Calculated properties

HgPd$_5$Se in P4/mmm
functional: r2SCAN
reflectance (λ = 450 nm): 56 %
reflectance (λ = 550 nm): 60 %
reflectance (λ = 633 nm): 62 %
reflectance (λ = 650 nm): 62 %

Co$_3$ScGeC in P6/mmm
functional: r2SCAN
reflectance (λ = 450 nm): 50 %
reflectance (λ = 550 nm): 48 %
reflectance (λ = 633 nm): 54 %
reflectance (λ = 650 nm): 54 %

Pa$_3$AcRb$_4$O$_{12}$ in Im$\bar{3}$m
functional: r2SCAN
reflectance (λ = 450 nm): 7 %
reflectance (λ = 550 nm): 4 %
reflectance (λ = 633 nm): 3 %
reflectance (λ = 650 nm): 4 %

Sn$_5$Rh$_3$Y$_2$ in Cmc2$_1$
functional: r2SCAN
reflectance (λ = 450 nm): 49 %
reflectance (λ = 550 nm): 50 %
reflectance (λ = 633 nm): 49 %
reflectance (λ = 650 nm): 49 %

RaAgO2 in P4/mmm
functional: r2SCAN
reflectance (λ = 450 nm): 13 %
reflectance (λ = 550 nm): 21 %
reflectance (λ = 633 nm): 39 %
reflectance (λ = 650 nm): 42 %

Cu$_3$RhZr$_4$ in R$\bar{3}$m
functional: r2SCAN
reflectance (λ = 450 nm): 41 %
reflectance (λ = 550 nm): 51 %
reflectance (λ = 633 nm): 58 %
reflectance (λ = 650 nm): 59 %

AuPt$_2$Mo in P4/mmm
functional: r2SCAN
reflectance (λ = 450 nm): 63 %
reflectance (λ = 550 nm): 62 %
reflectance (λ = 633 nm): 59 %
reflectance (λ = 650 nm): 61 %

MoYC$_2$ in Pnma
functional: r2SCAN
reflectance (λ = 450 nm): 48 %
reflectance (λ = 550 nm): 48 %
reflectance (λ = 633 nm): 49 %
reflectance (λ = 650 nm): 50 %

SnGaIn in I4mm
functional: r2SCAN
reflectance (λ = 450 nm): 90 %
reflectance (λ = 550 nm): 88 %
reflectance (λ = 633 nm): 89 %
reflectance (λ = 650 nm): 89 %

Ca2TiPt3Si4 in P-4m2
functional: r2SCAN
reflectance (λ = 450 nm): 50 %
reflectance (λ = 550 nm): 63 %
reflectance (λ = 633 nm): 60 %
reflectance (λ = 650 nm): 59 %

Ga$_4$InCu$_3$Ca$_2$ in P$\bar{4}$m2
functional: r2SCAN
reflectance (λ = 450 nm): 48 %
reflectance (λ = 550 nm): 65 %
reflectance (λ = 633 nm): 66 %
reflectance (λ = 650 nm): 65 %

Mo$_3$W$_2$Nb in Cmmm
functional: r2SCAN
reflectance (λ = 450 nm): 59 %
reflectance (λ = 550 nm): 58 %
reflectance (λ = 633 nm): 60 %
reflectance (λ = 650 nm): 60 %

GaZnMgBa in R3m
functional: r2SCAN
reflectance (λ = 450 nm): 53 %
reflectance (λ = 550 nm): 49 %
reflectance (λ = 633 nm): 55 %
reflectance (λ = 650 nm): 55 %

Sc4SnC2Bi in P-6m2
functional: r2SCAN
reflectance (λ = 450 nm): 44 %
reflectance (λ = 550 nm): 53 %
reflectance (λ = 633 nm): 54 %
reflectance (λ = 650 nm): 53 %

AuNi$_2$Te$_3$ in P$\bar{3}$m1
functional: r2SCAN
reflectance (λ = 450 nm): 57 %
reflectance (λ = 550 nm): 60 %
reflectance (λ = 633 nm): 63 %
reflectance (λ = 650 nm): 63 %

TaP in I41md
functional: r2SCAN
reflectance (λ = 450 nm): 46 %
reflectance (λ = 550 nm): 47 %
reflectance (λ = 633 nm): 47 %
reflectance (λ = 650 nm): 47 %

Bi$_4$Pd$_3$CaSr$_2$ in P$\bar{4}$m2
functional: r2SCAN+rVV10
reflectance (λ = 450 nm): 38 %
reflectance (λ = 550 nm): 35 %
reflectance (λ = 633 nm): 36 %
reflectance (λ = 650 nm): 38 %

SnAl$_5$Ba$_5$ in P$\bar{6}$m2
functional: r2SCAN
reflectance (λ = 450 nm): 48 %
reflectance (λ = 550 nm): 49 %
reflectance (λ = 633 nm): 51 %
reflectance (λ = 650 nm): 51 %

Ru$_5$NbSc$_2$B$_2$ in P4/mbm
functional: r2SCAN
reflectance (λ = 450 nm): 54 %
reflectance (λ = 550 nm): 53 %
reflectance (λ = 633 nm): 48 %
reflectance (λ = 650 nm): 47 %

Sr3In2Ge in Cmcm
functional: r2SCAN
reflectance (λ = 450 nm): 45 %
reflectance (λ = 550 nm): 47 %
reflectance (λ = 633 nm): 46 %
reflectance (λ = 650 nm): 46 %

PdNi$_4$Mo in F$\bar{4}$3m
functional: r2SCAN
reflectance (λ = 450 nm): 63 %
reflectance (λ = 550 nm): 67 %
reflectance (λ = 633 nm): 73 %
reflectance (λ = 650 nm): 72 %

Pd$_9$Ti$_2$Sb in P4/mmm
functional: r2SCAN
reflectance (λ = 450 nm): 61 %
reflectance (λ = 550 nm): 65 %
reflectance (λ = 633 nm): 65 %
reflectance (λ = 650 nm): 64 %

SrSc4Ni5 in P4/mmm
functional: r2SCAN
reflectance (λ = 450 nm): 39 %
reflectance (λ = 550 nm): 40 %
reflectance (λ = 633 nm): 45 %
reflectance (λ = 650 nm): 49 %

SnPdSe$_2$ in Pmn2$_1$
functional: r2SCAN
reflectance (λ = 450 nm): 52 %
reflectance (λ = 550 nm): 48 %
reflectance (λ = 633 nm): 49 %
reflectance (λ = 650 nm): 49 %

PtNi$_3$Si$_4$ in Pm
functional: r2SCAN
reflectance (λ = 450 nm): 47 %
reflectance (λ = 550 nm): 49 %
reflectance (λ = 633 nm): 48 %
reflectance (λ = 650 nm): 48 %

AgSe2 in C2/m
functional: r2SCAN+rVV10
reflectance (λ = 450 nm): 26 %
reflectance (λ = 550 nm): 31 %
reflectance (λ = 633 nm): 44 %
reflectance (λ = 650 nm): 45 %

MgCoRuP2 in I-4m2
functional: r2SCAN
reflectance (λ = 450 nm): 37 %
reflectance (λ = 550 nm): 54 %
reflectance (λ = 633 nm): 56 %
reflectance (λ = 650 nm): 54 %

Sc$_3$AsTe$_3$ in P6$_3$/m
functional: r2SCAN+rVV10
reflectance (λ = 450 nm): 37 %
reflectance (λ = 550 nm): 38 %
reflectance (λ = 633 nm): 35 %
reflectance (λ = 650 nm): 35 %

AlPd$_2$Zr$_3$ in P4/mmm
functional: r2SCAN
reflectance (λ = 450 nm): 48 %
reflectance (λ = 550 nm): 52 %
reflectance (λ = 633 nm): 55 %
reflectance (λ = 650 nm): 57 %

Rh$_2$GdSi$_2$ in I4/mmm
functional: r2SCAN
reflectance (λ = 450 nm): 42 %
reflectance (λ = 550 nm): 53 %
reflectance (λ = 633 nm): 54 %
reflectance (λ = 650 nm): 56 %

TlMgGd$_2$ in Fm$\bar{3}$m
functional: r2SCAN
reflectance (λ = 450 nm): 52 %
reflectance (λ = 550 nm): 55 %
reflectance (λ = 633 nm): 55 %
reflectance (λ = 650 nm): 54 %

LaZn4Ge3 in P4/mmm
functional: r2SCAN
reflectance (λ = 450 nm): 58 %
reflectance (λ = 550 nm): 56 %
reflectance (λ = 633 nm): 59 %
reflectance (λ = 650 nm): 60 %